First-principles data

When InGa2N3 (Cmc21) is calculated with derived from a search for surface states (r2SCAN+rVV10) (remark: may differ on a face or cut of like energy), the semilocal E_g(surface)/E_g(bulk) is 83 %.

When tetragonal lead titanate is calculated with derived from a search for surface states (r2SCAN) (remark: may differ on a face or cut of like energy), the semilocal E_g(surface)/E_g(bulk) is 100 %.